Calculated properties

When Y(SeO4)F in C2/m is calculated with DFT (r2SCAN), the first-order pressure coefficient of the electronic gap is 69.2 meV/GPa, the theoretical change in band gap per unit volumetric strain is -5.12 eV, the theoretical V(∂Eg^dir/∂V) is -5.82 eV and the hydrostatic bulk modulus is 74.0 GPa.
We ran r²SCAN+rVV10 on monoclinic Ba₃ScBi₃ in P2₁/c, monoclinic and found that its first-order pressure coefficient of the electronic gap is -35.2 meV/GPa, its theoretical change in band gap per unit volumetric strain is 1.00 eV, its theoretical V(∂Eg^dir/∂V) is 0.94 eV and its hydrostatic bulk modulus is 28.5 GPa.
We ran DFT (r2SCAN) on orthorhombic BaCdV₂O₇ in Pnma, orthorhombic and found that its first-order pressure coefficient of the electronic gap is -6.5 meV/GPa, its theoretical change in band gap per unit volumetric strain is 0.37 eV, its theoretical V(∂Eg^dir/∂V) is 0.51 eV and its hydrostatic bulk modulus is 57.0 GPa.
We ran DFT (r2SCAN) on EuF2 in Fm-3m and found that its first-order pressure coefficient of the electronic gap is 4.7 meV/GPa, its theoretical change in band gap per unit volumetric strain is -0.36 eV, its theoretical V(∂Eg^dir/∂V) is -0.51 eV, its d ln M/d ln V is 0.01 and its hydrostatic bulk modulus is 76.8 GPa. As measured, it has a bulk modulus of 64.4 GPa (fluorite, 300 K, adiabatic, ultrasonic pulse).
When Ag3GeP7 in P21/m is calculated with DFT (r2SCAN), the first-order pressure coefficient of the electronic gap is -10.5 meV/GPa, the theoretical change in band gap per unit volumetric strain is 0.79 eV, the theoretical V(∂Eg^dir/∂V) is 0.74 eV and the hydrostatic bulk modulus is 75.5 GPa.
When triclinic C₉H₁₀NO₉Sm in P-1, triclinic is calculated with r²SCAN+rVV10 (remark: 4f levels left out), the first-order pressure coefficient of the electronic gap is -125 meV/GPa, the theoretical change in band gap per unit volumetric strain is 1.85 eV, the theoretical V(∂Eg^dir/∂V) is 1.94 eV and the hydrostatic bulk modulus is 14.8 GPa.
We ran r²SCAN+U on monoclinic BaV(AsO₄)₂ in C2/m, monoclinic and found that its first-order pressure coefficient of the electronic gap is -9.9 meV/GPa, its theoretical change in band gap per unit volumetric strain is 0.51 eV, its theoretical V(∂Eg^dir/∂V) is 0.30 eV, its d ln M/d ln V is 0.14 and its hydrostatic bulk modulus is 51.5 GPa.
We ran r²SCAN+rVV10 on monoclinic SnCl₄ in P2₁/c, monoclinic and found that its first-order pressure coefficient of the electronic gap is -205 meV/GPa, its theoretical change in band gap per unit volumetric strain is 1.72 eV, its theoretical V(∂Eg^dir/∂V) is 1.72 eV and its hydrostatic bulk modulus is 8.4 GPa.
We ran r²SCAN+rVV10 on trigonal PdRe₂O₈ in P-3, trigonal and found that its first-order pressure coefficient of the electronic gap is -111 meV/GPa, its theoretical change in band gap per unit volumetric strain is 2.14 eV, its theoretical V(∂Eg^dir/∂V) is 0.38 eV, its d ln M/d ln V is 0.08 and its hydrostatic bulk modulus is 19.3 GPa.
When tetragonal Zn₂NF in I-42d, tetragonal is calculated with DFT (r2SCAN), the first-order pressure coefficient of the electronic gap is 1.1 meV/GPa, the theoretical change in band gap per unit volumetric strain is -0.10 eV, the theoretical V(∂Eg^dir/∂V) is 0.56 eV and the hydrostatic bulk modulus is 91.9 GPa.
When monoclinic LuBiO₃ in C2/c, monoclinic is calculated with DFT (r2SCAN), the first-order pressure coefficient of the electronic gap is -39.9 meV/GPa, the theoretical change in band gap per unit volumetric strain is 2.95 eV, the theoretical V(∂Eg^dir/∂V) is 2.87 eV and the hydrostatic bulk modulus is 74.0 GPa.
We ran DFT (r2SCAN) on orthorhombic CuSnIrS₄ in Imma, orthorhombic and found that its first-order pressure coefficient of the electronic gap is 12.9 meV/GPa, its theoretical change in band gap per unit volumetric strain is -1.23 eV, its theoretical V(∂Eg^dir/∂V) is -1.53 eV and its hydrostatic bulk modulus is 95.5 GPa.